compound, symmetry, system, method, remark, highest zone-center phonon [cm⁻¹]
PdCrF₆, P1̄, -, r2SCAN+U, without LO-TO splitting, 539
CaMg₅P₄, P3̄m1, "ε_biax = +2.4% in the (0001) plane, all other strains zero", r2SCAN, without LO-TO splitting, 349
Ag₂MnGeTe₄, I4̄2m, -, r2SCAN+rVV10, without LO-TO splitting, 221
BaSrCdSb₂, Cmc2₁, -, r2SCAN, without LO-TO splitting, 151
PtPd₄Bi, C2/m, -, PET-MAD-S 1.6 (machine-learned potential), without LO-TO splitting, 175
WFe₂ Laves phase, -, -, r2SCAN, without LO-TO splitting, 434
Zr₂NiSb, Amm2, -, r2SCAN, without LO-TO splitting, 231
Pb₃Ga₃Ge₂SbO₁₄, P321, -, r2SCAN, without LO-TO splitting, 838
TaNi5, P-62m, on the lattice of VNi5, PBEsol, without LO-TO splitting, 338
lautite (CuAsS), Pnma, -, PBEsol, without LO-TO splitting, 366
CaSi(BO₃)₂, R3̄, -, r2SCAN, without LO-TO splitting, 1266
Sr₂ScInTe₄, P2/m, -, PET-OMat-S (machine-learned potential), without LO-TO splitting, 185